Simulation summary

formula & space group & case & method & result \\
\hline
Pt$_{2}$RhSn & P4/mmm, #123 & 119Sn Mössbauer spectrum & r2SCAN & chemical isomer shift of tin relative to SnO$_{2}$ or CaSnO$_{3}$ 1.45 mm/s; quadrupole splitting (QS) at the Sn site -0.30 mm/s; main component V$_{zz}$ of the EFG tensor at Sn 3.59 ×10²¹ V/m²; η$_{Q}$(Sn) 0.00 \\
ErPdSn & Pnma, #62 & 119Sn Mössbauer spectrum & r2SCAN & chemical isomer shift of tin relative to SnO$_{2}$ or CaSnO$_{3}$ 1.64 mm/s; quadrupole splitting (QS) at the Sn site -0.99 mm/s; main component V$_{zz}$ of the EFG tensor at Sn 12.0 ×10²¹ V/m²; η$_{Q}$(Sn) 0.02 \\
Ba2SnAs2 & P21/c & 119Sn Mössbauer spectrum & r2SCAN+rVV10 & chemical isomer shift of tin relative to SnO$_{2}$ or CaSnO$_{3}$ 2.17 mm/s; quadrupole splitting (QS) at the Sn site -1.74 mm/s; main component V$_{zz}$ of the EFG tensor at Sn 19.8 ×10²¹ V/m²; η$_{Q}$(Sn) 0.59 \\
YZrSn & P4/nmm, #129 & 119Sn Mössbauer spectrum & r2SCAN & chemical isomer shift of tin relative to SnO$_{2}$ or CaSnO$_{3}$ 1.69 mm/s; quadrupole splitting (QS) at the Sn site 0.04 mm/s; main component V$_{zz}$ of the EFG tensor at Sn -0.53 ×10²¹ V/m²; η$_{Q}$(Sn) 0.00 \\
HfCu$_{4}$Sn & F$\bar{4}$3m, #216 & 119Sn Mössbauer spectrum & r2SCAN & chemical isomer shift of tin relative to SnO$_{2}$ or CaSnO$_{3}$ 1.50 mm/s; quadrupole splitting (QS) at the Sn site 0.00 mm/s \\
Li4PbSnO6 & C2 & 119Sn Mössbauer spectrum & r2SCAN & chemical isomer shift of tin relative to SnO$_{2}$ or CaSnO$_{3}$ 0.25 mm/s; quadrupole splitting (QS) at the Sn site -0.15 mm/s; main component V$_{zz}$ of the EFG tensor at Sn 1.62 ×10²¹ V/m²; η$_{Q}$(Sn) 0.88 \\
Ag$_{2}$SnGeBr$_{6}$ & R3, #146 & 119Sn Mössbauer spectrum & r2SCAN+rVV10 & chemical isomer shift of tin relative to SnO$_{2}$ or CaSnO$_{3}$ 3.99 mm/s; quadrupole splitting (QS) at the Sn site 0.38 mm/s; main component V$_{zz}$ of the EFG tensor at Sn -4.64 ×10²¹ V/m²; η$_{Q}$(Sn) 0.00 \\
Y4Sn2N & I4/mmm & 119Sn Mössbauer spectrum & r2SCAN & chemical isomer shift of tin relative to SnO$_{2}$ or CaSnO$_{3}$ 1.73 mm/s; quadrupole splitting (QS) at the Sn site 0.41 mm/s; main component V$_{zz}$ of the EFG tensor at Sn -5.00 ×10²¹ V/m²; η$_{Q}$(Sn) 0.00 \\
SnTaTe$_{2}$ & P$\bar{6}$m2, #187 & 119Sn Mössbauer spectrum & r2SCAN+rVV10 & chemical isomer shift of tin relative to SnO$_{2}$ or CaSnO$_{3}$ 3.16 mm/s; quadrupole splitting (QS) at the Sn site -0.92 mm/s; main component V$_{zz}$ of the EFG tensor at Sn 11.1 ×10²¹ V/m²; η$_{Q}$(Sn) 0.00 \\
Zr$_{2}$GaSn & P2$_{1}$/m, #11 & 119Sn Mössbauer spectrum & r2SCAN & chemical isomer shift of tin relative to SnO$_{2}$ or CaSnO$_{3}$ 1.70 mm/s; quadrupole splitting (QS) at the Sn site 0.57 mm/s; main component V$_{zz}$ of the EFG tensor at Sn -6.73 ×10²¹ V/m²; η$_{Q}$(Sn) 0.38 \\
InSnTe$_{3}$ & C2/m, #12 & 119Sn Mössbauer spectrum & r2SCAN+rVV10 & chemical isomer shift of tin relative to SnO$_{2}$ or CaSnO$_{3}$ 2.55 mm/s; quadrupole splitting (QS) at the Sn site -0.46 mm/s; main component V$_{zz}$ of the EFG tensor at Sn 5.54 ×10²¹ V/m²; η$_{Q}$(Sn) 0.05 \\
In$_{2}$SnSe$_{5}$ & P1, #1 & 119Sn Mössbauer spectrum & r2SCAN+rVV10 & chemical isomer shift of tin relative to SnO$_{2}$ or CaSnO$_{3}$ 1.68 mm/s; quadrupole splitting (QS) at the Sn site -1.05 mm/s; main component V$_{zz}$ of the EFG tensor at Sn 11.7 ×10²¹ V/m²; η$_{Q}$(Sn) 0.70 \\